MgHg4STe4 in I-4m2, at 3 GPa
functional: PET-OMat-S (machine-learned potential)
remark: without LO-TO splitting
highest zone-center phonon frequency: 280 cm⁻¹

HfPtCuZn in F-43m
functional: GGA-PBEsol
remark: without LO-TO splitting
highest zone-center phonon frequency: 167 cm⁻¹

monoclinic Sr2SiTe2S2 in #11
functional: r²SCAN+rVV10
remark: without LO-TO splitting
highest zone-center phonon frequency: 504 cm⁻¹

cubic Ca3AlO in #221, +0.5% uniaxial strain along [110]
functional: HSE03
remark: doubtful: the k-mesh, or the interpolation on it, may be too coarse; without LO-TO splitting
highest zone-center phonon frequency: 283 cm⁻¹